First-principles data

At the r2SCAN+rVV10 level, YPt3 (110) (Pm-3m) on La2TiO5 (100) (Pnma) (remark: this method failed a lab check: work of separation) shows a work per unit area to separate the interface into two free surfaces of 2.23 J m⁻². At the r2SCAN+rVV10 level, Fm-3m MgO(100) on P42/mnm FeGa3(001) shows a work per unit area to separate the interface into two free surfaces of 0.861 J m⁻², a shortest interfacial contact distance of 2.09 Å and a potential step due to the interface dipole of -1.51 eV. At the r2SCAN+rVV10 level, BiF3 (101) (Pnma) on Sb2Te2Se (0001) (R-3m), lattice match 2 shows a work per unit area to separate the interface into two free surfaces of 0.278 J m⁻², a shortest interfacial contact distance of 3.07 Å and a potential step due to the interface dipole of 0.503 eV. According to r2SCAN+rVV10, TaO2 (100) (P42/mnm) on LaOCl (001) (P4/nmm) (remark: this method failed a lab check: work of separation) has a work per unit area to separate the interface into two free surfaces of 0.52 J m⁻².